Computed values

- Cs3RbAs4H4 (P1, triclinic), under 1 GPa pressure: DFT-HSE06 longest distance from Cs to its first shell of neighbours 3.084 Å, change in volume -9.291 %